Simulation summary

Task: estimate the DFT-r2SCAN result for Hf₂CuLaN₄ (space group Cmcm, No. 63).
Answer: hole effective mass along the c axis 0.65 m_e, hole effective mass along [100] 0.65 m_e and m_h* (∥ b) 1.6 m_e

Q: What does r²SCAN+rVV10 give for orthorhombic SiAs₂?
A: The hole effective mass along [100] is 0.25 m_e, the hole effective mass along the c axis is 0.85 m_e and the m_h* (∥ b) is 1.1 m_e.

Task: estimate the r²SCAN+rVV10 result for SnCl4·5H2O (space group C2/c).
Answer: effective mass of holes in a direction inclined at 9° to [101̄] 9.2 m_e, m_h* (∥ b) 15 m_e and effective mass of holes in a direction inclined at 12° to [101] 28 m_e

Task: estimate the r²SCAN+rVV10 result for N₂O₄ (space group P2₁/c, No. 14).
Answer: hole mass 7° off the a-axis 0.55 m_e, m_h at 7° to the (001) plane normal 6.9 m_e and m_h* (∥ b) 15 m_e

Task: estimate the DFT-r2SCAN result for SiS₂ (space group I2₁2₁2₁, No. 24).
Answer: hole effective mass along [100] 0.97 m_e, hole effective mass along the c axis 2.9 m_e and m_h* (∥ b) 12 m_e

Q: What does DFT-r2SCAN give for CuZn3InS5 (space group P1)?
A: The effective hole mass along a direction 13 degrees from the crystallographic b axis is 0.95 m_e, the hole mass 13° off the a-axis is 2.2 m_e and the m_h at 4° to the (001) plane normal is 4.8 m_e.

Q: What does DFT-r2SCAN give for PdTb₂BaO₅ (space group P4/mbm, No. 127)?
A: The in-plane (ab) hole effective mass is 3.6 m_e and the hole effective mass along the c axis is 2.6 m_e.

Q: What does r²SCAN+rVV10 give for Tl₄K₃RbBr₈ (space group R3̄m, No. 166)?
A: The in-plane (ab) hole effective mass is 3.3 m_e and the hole effective mass along the c axis is 1.5 m_e.

Q: What does DFT-r2SCAN give for AuSrF₄ (space group I4/mcm, No. 140)?
A: The in-plane (ab) hole effective mass is 30 m_e.

Task: estimate the r²SCAN+rVV10 result for C₂₃H₁₅BrO (space group P2₁, No. 4).
Answer: m_h* (∥ b) 1.8 m_e, effective mass of holes in a direction inclined at 3° to [101] 1.9 m_e and effective mass of holes in a direction inclined at 10° to [101̄] 8.8 m_e

Task: estimate the r²SCAN+rVV10 result for AlMgTlCl₆ (space group P312, No. 149).
Answer: in-plane (ab) hole effective mass 1.4 m_e and hole effective mass along the c axis 0.46 m_e

Q: What does r²SCAN+rVV10 give for EuRb₂Br₄ (space group Pbam, No. 55)?
A: The hole effective mass along the c axis is 47 m_e.

Q: What does r²SCAN+U give for CoMg₁₄CuO₁₆ (space group Pmmm, No. 47)?
A: The hole effective mass along [100] is 2.0 m_e and the hole effective mass along the c axis is 7.8 m_e.

Task: estimate the r²SCAN+rVV10 result for MgGeBr₄ (space group C2/m, No. 12).
Answer: m_h at 13° to the (001) plane normal 0.53 m_e, hole mass 13° off the a-axis 1.6 m_e and m_h* (∥ b) 1.8 m_e

Q: What does r²SCAN+U give for Co₂MnFe₃P₆O₂₄ (space group R3, No. 146)?
A: The in-plane (ab) hole effective mass is 5.0 m_e and the hole effective mass along the c axis is 25 m_e.